Computed values

At the r2SCAN+rVV10 level, the scandium niobium sulfide ScNbS4 (C2/m) shows a B0 of 38 GPa.

According to mBJ, BaSiAs2O8 (C2/m) (remark: doubtful) has a hole conductivity effective mass (directional harmonic mean) of 2.801 mₑ.

At the r2SCAN level, the (010) surface of Sr3In5 (Cmcm) (ending in 2 Sr over 2 In) shows a workfunction of 2.83 eV.

According to r2SCAN, dysprosium phosphide (Fm-3m) has an elastic shear modulus of 66 GPa and a modulus of elasticity in tension of 161 GPa.

At the Boltzmann equation in the hybrid HSE06, with Mg's mass set to 141 level, magnesium orthotellurate (R-3) (temperature: 300, mass of: Mg, mass: 141.0) shows a ⟨κl⟩ (300 K, BTE, HSE06, one element assigned a different mass) of 5.66 W/(m·K), a maximum directional κ_lat at T = 300 K from the phonon BTE with HSE06 force constants and an artificial mass for one element of 5.86 W/(m·K), a lattice thermal conductivity along the least conductive direction at 300 K (BTE, HSE06, atomic mass of one element changed) of 5.26 W/(m·K), a ratio of maximum to minimum directional lattice thermal conductivity at 300 K from the Boltzmann transport equation with HSE06 and a modified atomic mass for one element of 1.11, a directionally averaged lattice thermal conductivity of the isotopically pure crystal at 300 K from the Boltzmann transport equation using HSE06, with an altered atomic mass for one element of 5.75 W/(m·K) and a mean frequency-normalised phonon broadening at 300 K from HSE06 Boltzmann transport with one element's atomic mass artificially changed of 2.56 %.

At the r2SCAN+rVV10 level, amorphous Te45Sb28Ge21Si6 (remark: a learned potential made the glass; this method failed its lab check; its conductivities tend to be low) shows an Allen-Feldman thermal conductivity at 600 K of 0.145 W/(m·K).

At the r2SCAN level, CuPt-ordered GaAs0.5P0.5 (R3m) (at T = 600 K) shows a cubic-to-harmonic force ratio in percent at classical thermal displacements of 22, a percent of heat-carrying phonon scattering due to four-phonon processes of 15 and an off-diagonal contribution to lattice thermal conductivity in percent of 1.

At the r2SCAN level, B4TeO8 (C2/c) (at T = 600 K) shows a phonon thermal conductivity of 5.1 W/(m·K), a phonon thermal conductivity of the isotopically pure crystal of 5.1 W/(m·K), a lattice thermal conductivity at a crystallite size of 100 nm of 4.2 W/(m·K), a phonon thermal diffusivity Dph of 1.3 mm²/s, an isochoric volumetric heat capacity of 3.85 MJ/(m³ K) and a heat-capacity-weighted relative anharmonic linewidth (% of phonon frequency) of 2.4.

At the r2SCAN level, the europium plutonium fluoride EuPuF6 (Fm-3m) shows a spontaneous magnetization of 0.68 T and a Fermi-level spin polarization of 100 %.

According to r2SCAN, the scandium silver germanide ScAgGe2 (P4/mmm) has an elastic shear modulus of 23.9 GPa, a modulus of elasticity in tension of 66.0 GPa, a Poisson ratio (ν) of 0.38, a crystal density of 6.94 g/cc, a bulk modulus (K) of 91.7 GPa and a universal elastic anisotropy index of 1.4.

According to r2SCAN, TaFe4Ru (F-43m) has a Ta 5d partial density of states at the Fermi level per eV per Ta atom of 0.80, a Fe 3d partial density of states at the Fermi level per eV per Fe atom of 0.62 and a Ru 4d partial density of states at the Fermi level per eV per Ru atom of 0.86.

At the HSE06 level, Ti in an interstitial position in amorphous Ga0.4O0.6 (remark: this method missed its lab check; a learned potential made the glass) shows a σ of the vertical level E − EV over sites, q = +2 → +3 of 0.73 eV and a σ of the vertical level E − EV over sites, q = +1 → +2 of 0.37 eV.

According to r2SCAN+rVV10, the lithium silver tin chloride LiAgSn2Cl6 (R3) has an electron effective mass of 1.40 mₑ.

According to BLYP, AuGeSb (P213) (remark: doubtful: it includes the strain energy of another functional's geometry) has a formation energy per atom of 0.07 eV atom⁻¹.

At the r2SCAN level, the hafnium manganese gallium carbide Hf2Mn4Ga3C3 (C2/c) shows a formation energy per atom of -0.40 eV atom⁻¹.

According to r2SCAN, intermetallic TaFe4Al3 (P4/mmm) has a formation energy per atom of -0.19 eV atom⁻¹.